Ag2 F7 Sc1 Zn1 (space group Imm2), free holes; r2SCAN + SOC (remark: The holes are so heavy that they may hop rather than move in bands, which the calculation assumes); (PF/τ)_max (300 K): 4.2 ×10¹⁰ W/(m K² s); (PF/τ)_max (600 K): 3.1 ×10¹⁰ W/(m K² s); (PF/τ)_max (900 K): 2.4 ×10¹⁰ W/(m K² s)
As1 Co1 O6 Ru1 (space group P-31c); r2SCAN+U; Pugh's ratio B/G: 2.01; P-wave velocity VP: 6.66 km s⁻¹; S-wave velocity VS: 3.64 km s⁻¹; Debye-averaged speed of sound: 4.06 km s⁻¹; Debye temperature: 555 K; minimum lattice thermal conductivity κ_min: 1.6 W m⁻¹ K⁻¹
Cu2 La1 Ni1 (space group R3m), neutral Cu on the Ni site, 32-atom cell, from the pure elements; DFT (PBEsol); defect formation enthalpy ΔHf: 0.23 eV
NbVO4 (space group I41md), double counting: following, bands: r2scan, kelvin: 600, wavelength: 633; r2SCAN+DMFT at 600 K with no U on the anions; 633 nm optical reflectivity within DMFT: 20 %; absorption coefficient at a wavelength of 633 nm from dynamical mean-field theory: 6.1 per μm